DFT results

compound	method	remark	result
TaSi2(0001) [P6_422] on top of Y2SiO5(11-1) [C2/c]	r2SCAN+rVV10	this method failed a lab check: work of separation	work of separation 1.32 J m-2
AlN(11-20) [P6_3mc] on top of Rb2PtC2(10-10) [P-3m1]	r2SCAN+rVV10	-	work of separation 0.342 J m-2; shortest film–substrate distance 3.05 Å; interface dipole potential step ΔV 1.29 eV
GdScO3(100) [Pnma] on top of Cu3NbS4(110) [P-43m]	r2SCAN+rVV10	-	work of separation 0.94 J m-2; shortest film–substrate distance 1.88 Å; interface dipole potential step ΔV -1.77 eV
TiO2(101) [I4_1/amd] on top of Na2O(111) [Fm-3m]	r2SCAN+rVV10	-	work of separation 1.38 J m-2; shortest film–substrate distance 1.74 Å; interface dipole potential step ΔV 2.90 eV
TiAl3(101) [I4/mmm] on top of MnPd(110) [P4/mmm]	r2SCAN+rVV10	-	work of separation 3.10 J m-2; shortest film–substrate distance 2.33 Å; work function difference (TiAl3 minus MnPd) 0.273 eV
Fm-3m NaCl(100) on F-43m CuI(110), fit 2	r2SCAN+rVV10	-	work of separation 0.134 J m-2; shortest film–substrate distance 2.35 Å; interface dipole potential step ΔV -0.485 eV
MoTe2(001) [P2_1/m] on top of TiAlN2(001) [P4/mmm] [rock salt (100)]	r2SCAN+rVV10	-	work of separation 1.08 J m-2; shortest film–substrate distance 2.78 Å; work function difference (MoTe2 minus TiAlN2) 3.03 eV
NaH(100) [Fm-3m] on top of SnO2(100) [P4_2/mnm]	r2SCAN+rVV10	-	work of separation 0.369 J m-2; shortest film–substrate distance 2.41 Å; interface dipole potential step ΔV -1.43 eV